DFT results

C₁₀H₈N₆ (#4) was studied in r2SCAN+rVV10 shifted to the HSE06 gap, where its energy at which direct absorption first reaches 1 per micrometre equals 4.30 eV, its calculated optical absorption onset relative to E_g equals 0.38 eV, its energy at which direct absorption first reaches 10 per micrometre equals 4.30 eV, its optical absorption coefficient for vertical transitions at a wavelength of 589 nm equals 0.00 per μm and its ideal PCE at 0.5 μm absorber thickness (direct transitions only) equals 0.0 %. Within r2SCAN+rVV10 shifted to the HSE06 gap, C₁₉H₁₇NS (#2) is found to have an energy at which direct absorption first reaches 1 per micrometre of 4.83 eV, a calculated optical absorption onset relative to E_g of 0.09 eV, an energy at which direct absorption first reaches 10 per micrometre of 5.26 eV, an optical absorption coefficient for vertical transitions at a wavelength of 589 nm of 0.00 per μm and an ideal PCE at 0.5 μm absorber thickness (direct transitions only) of 0.0 %. Within r2SCAN shifted to the HSE06 gap, GaP₃O₉ (gallium metaphosphate) (#14) is found to have an energy at which direct absorption first reaches 1 per micrometre of 8.17 eV, a calculated optical absorption onset relative to E_g of 0.75 eV, an energy at which direct absorption first reaches 10 per micrometre of 8.82 eV, an optical absorption coefficient for vertical transitions at a wavelength of 589 nm of 0.00 per μm and an ideal PCE at 0.5 μm absorber thickness (direct transitions only) of 0.0 %. Within r2SCAN shifted to the HSE06 gap with spin–orbit coupling, CsTl₂IF₂ (#11) is found to have an energy at which direct absorption first reaches 1 per micrometre of 3.62 eV, a calculated optical absorption onset relative to E_g of 0.08 eV, an energy at which direct absorption first reaches 10 per micrometre of 3.78 eV, an optical absorption coefficient for vertical transitions at a wavelength of 589 nm of 0.00 per μm and an ideal PCE at 0.5 μm absorber thickness (direct transitions only) of 0.8 %.